zinc-blende GaAs in F-43m, -1.2% uniaxial strain along [110] by PBEsol -> theoretical density 5.324 g/cc, mean NN distance 2.443 Å, shortest As–neighbor distance in the first coordination shell 2.443 Å, maximum first-shell bond length around arsenic 2.451 Å, average strain perpendicular to the loading direction 0.256 % [experiment: unstrained GaAs (zincblende, F-43m): density = 5.3 g/cm³ (300 K)]